DFT results

Calculations on Ti5Nb2 (space group C2/c) with r2SCAN meta-GGA yield a permittivity at 633 nm (ε1) of -2.3 and a permittivity at 633 nm (ε2) of 28.

Calculations on WPtCu (space group P4/nmm) with r2SCAN meta-GGA yield a mean Bader charge (W) of 0.53 e, a mean Bader charge (Pt) of -0.69 e and a mean Bader charge (Cu) of 0.16 e.

Calculations on Rb5SbS4Br2 (space group Amm2) with r2SCAN+rVV10 yield a formation energy of -1.33 eV per atom.

With r2SCAN+U shifted to the HSE06 gap, we obtain for NaSmCoWO6 (space group P21) a refractive index at 589 nm (at 11° from c) of 2.17, a refractive index at 589 nm (at 10° from a) of 2.22 and a refractive index at 589 nm (along b) of 2.24.